Simulation summary

Q: What does r²SCAN give for Ti2MgS4 in C2/m?
A: The average spin moment per Ti atom including induced moments is 0.99 μB.

Q: What does r²SCAN give for Cr3Ag2SbS8 in R-3m?
A: The average spin moment per Cr atom including induced moments is 2.9 μB.

Task: estimate the r2SCAN+U+rVV10 result for Co3CrO8 in C2/m.
Answer: average spin moment per Cr atom including induced moments 2 μB

Q: What does r²SCAN give for InMnCuSe3 in Cm?
A: The average spin moment per Mn atom including induced moments is 4.93 μB.

Task: estimate the r²SCAN result for V3CsF9 in P6/mmm.
Answer: average spin moment per V atom including induced moments 2.33 μB

Task: estimate the r²SCAN result for Zr2CrNa2Se6 in C2/m.
Answer: average spin moment per Cr atom including induced moments 3.9 μB

Q: What does r²SCAN give for Bi3CuO6 in P21?
A: The average spin moment per Cu atom including induced moments is 0.42 μB.

Task: estimate the r2SCAN+U result for CrRaF4 in I4/mcm.
Answer: average spin moment per Cr atom including induced moments 4 μB

Task: estimate the r²SCAN result for RuLaBa2O6 in R-3.
Answer: average spin moment per Ru atom including induced moments 2.92 μB

Task: estimate the r2SCAN+U result for VK3F6 in C2/m.
Answer: average spin moment per V atom including induced moments 2 μB

Task: estimate the r2SCAN+U result for AlMnTlF6 in Imma.
Answer: average spin moment per Mn atom including induced moments 5 μB

Q: What does r²SCAN give for Fe2K4Cs2O5 in C2/m?
A: The average spin moment per Fe atom including induced moments is 3.89 μB.

Q: What does r²SCAN give for full-Heusler Fe2NbGa in Fm-3m?
A: The average spin moment per Fe atom including induced moments is 1.68 μB.

Task: estimate the r²SCAN result for TiMn2Sr3O9 in P-3m1.
Answer: average spin moment per Mn atom including induced moments 2.93 μB

Task: estimate the r²SCAN result for ZnTiSc2C in P4/mmm.
Answer: average spin moment per Ti atom including induced moments 0.47 μB

Task: estimate the r²SCAN result for RuBiO4 in C2/c.
Answer: average spin moment per Ru atom including induced moments 2.48 μB

Task: estimate the r²SCAN result for AlMn in P4/nmm.
Answer: average spin moment per Mn atom including induced moments 3.01 μB

Task: estimate the r²SCAN result for Mn3NaCs4Br12 in Im-3m.
Answer: average spin moment per Mn atom including induced moments 4.65 μB

Q: What does r²SCAN give for PdMnAgO4 in Imma?
A: The average spin moment per Mn atom including induced moments is 3.94 μB.

Q: What does r2SCAN+rVV10 give for TiInBa2Se5 in Cmc21?
A: The average spin moment per Ti atom including induced moments is 1 μB.

Task: estimate the r²SCAN result for SnGeMoO6 in P42nm.
Answer: average spin moment per Mo atom including induced moments 2 μB

Q: What does r²SCAN give for Y2Co2B2CN in P4mm?
A: The average spin moment per Co atom including induced moments is 0.44 μB.

Task: estimate the r²SCAN result for Al3TiY2 in R-3m (remark: The state that began with all its spins parallel has lost its moments, and lies 22 meV per spin above this order in r2SCAN, which is far less than parallel spins do in the model. So its spins don't follow the model, and none of these values can be relied on).
Answer: average spin moment per Ti atom including induced moments 0.65 μB

Task: estimate the r2SCAN+U result for scheelite CrErO4.
Answer: average spin moment per Cr atom including induced moments 1 μB

Task: estimate the r2SCAN+U result for CrZnBi2O6 in Cm.
Answer: average spin moment per Cr atom including induced moments 2 μB

Task: estimate the r2SCAN+U result for BiCoF6 in P-1.
Answer: average spin moment per Co atom including induced moments 4 μB

Q: What does r²SCAN give for CsRb3Os2O8 in P-3m1?
A: The average spin moment per Os atom including induced moments is 2 μB.

Q: What does r2SCAN+U give for WYBa2O6 in P42/m?
A: The average spin moment per W atom including induced moments is 1 μB.

Task: estimate the r2SCAN+U+rVV10 result for MnAgKI4 in I-4.
Answer: average spin moment per Mn atom including induced moments 5 μB

Q: What does r²SCAN give for Mn2La2O3Se2 in I4/mmm?
A: The average spin moment per Mn atom including induced moments is 5 μB.

Q: What does r2SCAN+U give for TiCr3K3O8 in R-3m?
A: The average spin moment per Cr atom including induced moments is 3 μB.

Task: estimate the r2SCAN+rVV10 result for C30H36Cl4Mn2N6 in P-1.
Answer: average spin moment per Mn atom including induced moments 5 μB